| crystal | space group | case | theory | result | expt. |
|---|---|---|---|---|---|
| Ta4AsP3 | No. 5 | - | DFT (PBEsol) | direction-averaged CLTE at 300 K 5.256 ppm/°C; Gruneisen gamma at 300 K 1.442; isobaric heat capacity at 300 K 177.04 J/(mol K); S_298.15 206.08 J/(mol K) | - |
| chalcopyrite silver gallium ditelluride (AgGaTe2) | - | - | PET-OMAD-S (machine-learned potential) | lowest zone-center optical phonon frequency (negative if imaginary) 31.77 cm^-1; direction-averaged CLTE at 300 K 8.897 ppm/°C; Gruneisen gamma at 300 K 0.918; isobaric heat capacity at 300 K 97.32 J/(mol K); S_298.15 177.92 J/(mol K) | linear thermal expansion coefficient = 4.2 10⁻⁶/K, standard entropy = 186.8 J/(mol K) (298 K, EMF) |
| Na2ZnGeSe4 | I-42m | - | PET-OMAD, quasi-harmonic to first order, at constant pressure (on a structure that the potential relaxed and DFT didn't) | molar heat capacity Cp at 300 K using a machine-learning force field 198.4 J/(mol K) | - |
| rock-salt columbium carbide (NbC) | No. 225 | - | r2SCAN, quasi-harmonic to first order, at constant pressure | constant-pressure heat capacity Cp at 300 K computed with the r2SCAN functional 38.4 J/(mol K) | heat capacity = 36.23 J/(mol K) (single crystal, 298 K) |
| K5Ag2Se2Cl3 | No. 139 | - | r2SCAN, harmonic | high-to-low edge ratio of the lowest-lying vibrational band gap at the r2SCAN level (1 if no gap opens) 1; zero-point energy (ZPE) calculated with r2SCAN 19.8 meV atom⁻¹; DFT (r2SCAN) vibrational entropy at T = 298 K 533 J/(mol K) | - |
| SrS3 | P-421m | element: Sr | r2SCAN, harmonic | high-to-low edge ratio of the lowest-lying vibrational band gap at the r2SCAN level (1 if no gap opens) 1.05; zero-point energy (ZPE) calculated with r2SCAN 36.5 meV atom⁻¹; DFT (r2SCAN) vibrational entropy at T = 298 K 130.0 J/(mol K); harmonic phonon specific heat Cph at 298 K using the r2SCAN functional 90.8 J/(mol K); average vibrational frequency of Sr (r2SCAN) 95 cm^-1; RMS displacement of Sr along one axis at 298 K (r2SCAN) 0.122 Å | - |
| CuPt-ordered InGaAs2 | No. 160 | - | DFT (PBEsol) | S_298.15 144.68 J/(mol K) | - |
| OsO2 | P42/mnm | - | DFT (PBEsol) | lowest zone-center optical phonon frequency (negative if imaginary) 153.4 cm^-1; direction-averaged CLTE at 300 K 2.335 ppm/°C; Gruneisen gamma at 300 K 0.754; isobaric heat capacity at 300 K 54.60 J/(mol K); S_298.15 52.14 J/(mol K) | linear thermal expansion coefficient = 0 10⁻⁶/K (rutile, along c, 298 K), heat capacity = 13.646 cal/(mol K) (298 K), standard entropy = 51.88 J/(mol K) (tetragonal, 298 K) |
| intermetallic Ca3TlCd2 | No. 164 | - | DFT (PBEsol) | direction-averaged CLTE at 300 K 19.81 ppm/°C; Gruneisen gamma at 300 K 1.460; isobaric heat capacity at 300 K 151.80 J/(mol K); S_298.15 275.58 J/(mol K) | - |
| tetragonal germanium(IV) oxide (GeO2) | - | - | r2SCAN, harmonic | high-to-low edge ratio of the lowest-lying vibrational band gap at the r2SCAN level (1 if no gap opens) 1.04; zero-point energy (ZPE) calculated with r2SCAN 84.6 meV atom⁻¹; DFT (r2SCAN) vibrational entropy at T = 298 K 40.2 J/(mol K); harmonic phonon specific heat Cph at 298 K using the r2SCAN functional 50.4 J/(mol K) | standard entropy = 9.5 cal/(mol K) (tetragonal, 298 K), heat capacity = 50.166 J/(mol K) (crII, 298.15 K) |
| intermetallic YAg2 | No. 139 | - | PET-OMAD-S (machine-learned potential) | lowest zone-center optical phonon frequency (negative if imaginary) 109.6 cm^-1; direction-averaged CLTE at 300 K 14.77 ppm/°C; α⊥c(300 K) 13.68 ppm/°C; linear thermal expansivity along c at 300 K 16.95 ppm/°C; Gruneisen gamma at 300 K 1.866; isobaric heat capacity at 300 K 74.67 J/(mol K) | - |
| HfNbB4 | Pmmm | - | PET-OMAD-S (machine-learned potential) | direction-averaged CLTE at 300 K 6.620 ppm/°C; Gruneisen gamma at 300 K 1.673; isobaric heat capacity at 300 K 100.08 J/(mol K); S_298.15 84.54 J/(mol K) | - |
| Al2PN | R3m | - | PET-OMAD-S (machine-learned potential) | lowest zone-center optical phonon frequency (negative if imaginary) 74.60 cm^-1; direction-averaged CLTE at 300 K 4.662 ppm/°C; α⊥c(300 K) 8.114 ppm/°C; linear thermal expansivity along c at 300 K -2.242 ppm/°C; Gruneisen gamma at 300 K 0.750; isobaric heat capacity at 300 K 76.12 J/(mol K) | - |
| InN (indium mononitride) | No. 216 | - | DFT (PBEsol) | direction-averaged CLTE at 300 K 3.860 ppm/°C; Gruneisen gamma at 300 K 0.745; isobaric heat capacity at 300 K 39.32 J/(mol K); S_298.15 45.84 J/(mol K) | InN (P63mc): heat capacity = 41.2 J/(mol K) (298 K); InN (hexagonal, P63mc): standard entropy = 43.5 J/(mol K) (298 K); InN (wurtzite, P63mc): linear thermal expansion coefficient = 3.8 10⁻⁶/K (298 K) |
| CaBe2As2 (calcium beryllium arsenide) | No. 164 | - | PET-OMAD-S (machine-learned potential) | lowest zone-center optical phonon frequency (negative if imaginary) 92.83 cm^-1; direction-averaged CLTE at 300 K 11.72 ppm/°C; α⊥c(300 K) 11.91 ppm/°C; linear thermal expansivity along c at 300 K 11.35 ppm/°C; Gruneisen gamma at 300 K 1.232; isobaric heat capacity at 300 K 108.40 J/(mol K) | - |
| B1 titanium(IV) carbide (TiC) | - | - | DFT (PBEsol) | direction-averaged CLTE at 300 K 5.490 ppm/°C; Gruneisen gamma at 300 K 1.542; isobaric heat capacity at 300 K 34.22 J/(mol K); S_298.15 24.18 J/(mol K) | linear thermal expansion coefficient = 7.74 10⁻⁶/K (NaCl type, ceramic, 293 to 1273 K), heat capacity = 33.8 J/(mol K) (NaCl type), standard entropy = 24.2 J/(mol K) (298.15 K) |
| intermetallic Pt3In7 | No. 229 | - | a learned potential, quasi-harmonic to first order, at constant pressure, on a structure that the potential relaxed and DFT didn't | molar heat capacity Cp at 300 K using a machine-learning force field 247 J/(mol K) | - |
| NaHf2PS2 | No. 164 | temperature: 300 | self-consistent phonons (a learned potential corrected by PBEsol, on DFT's structure as the potential relaxed it when warm) | S_vib(300 K) from SCPH with a PBEsol-corrected MLIP 178.8 J/(mol K); lowest dynamically stable temperature from SCPH with a PBEsol-corrected potential 0.0 K | - |
| Sr2CaNBi | P4/mmm | - | DFT (PBEsol) | direction-averaged CLTE at 300 K 13.67 ppm/°C; Gruneisen gamma at 300 K 1.408; isobaric heat capacity at 300 K 119.15 J/(mol K); S_298.15 188.20 J/(mol K) | - |
| Pb4TeSe3 | No. 221 | - | DFT (PBEsol) | direction-averaged CLTE at 300 K 24.52 ppm/°C; Gruneisen gamma at 300 K 2.764; isobaric heat capacity at 300 K 208.88 J/(mol K); S_298.15 423.68 J/(mol K) | - |
| intermetallic TaRuCo2 | No. 123 | - | DFT (PBEsol) | lowest zone-center optical phonon frequency (negative if imaginary) 140.9 cm^-1; direction-averaged CLTE at 300 K 7.572 ppm/°C; Gruneisen gamma at 300 K 2.017; isobaric heat capacity at 300 K 97.28 J/(mol K); S_298.15 122.00 J/(mol K) | - |
| BiB3S6 | No. 9 | - | a learned potential, harmonic, on a structure that the potential relaxed and DFT didn't | upper-to-lower edge frequency ratio of the lowest phonon band gap (machine-learning potential, 1 if no gap) 1.52; zero-point vibrational energy (ZPVE) from a machine-learning interatomic potential 67.8 meV atom⁻¹; vibrational entropy at 298 K from a machine-learning potential 261 J/(mol K) | - |
| K3IO | Pm-3m | - | DFT (PBEsol) | lowest zone-center optical phonon frequency (negative if imaginary) 67.59 cm^-1; direction-averaged CLTE at 300 K 30.66 ppm/°C; Gruneisen gamma at 300 K 1.429; isobaric heat capacity at 300 K 124.75 J/(mol K); S_298.15 215.70 J/(mol K) | - |
| RuPd3Al4 | Im-3m | - | PBEsol, quasi-harmonic to first order, at constant pressure, with the electrons' part, if any | PBEsol specific heat at constant pressure at 300 K 189.6 J/(mol K) | - |